Calculations on MgGeP2 (I-42d) (carriers: holes) with PBEsol, with the gap widened to HSE06's yield a high-frequency dielectric constant with the band gap corrected to the HSE06 value of 8.4 and a total (electronic + ionic) dielectric constant with the gap shifted to that of HSE06 of 10.8.

Calculations on rhombohedral Ba$_{3}$ZnO$_{4}$ (R$\bar{3}$c) with PBEsol, with the gap widened to HSE06's yield a high-frequency dielectric constant with the band gap corrected to the HSE06 value of 3.8 and a total (electronic + ionic) dielectric constant with the gap shifted to that of HSE06 of 33.3.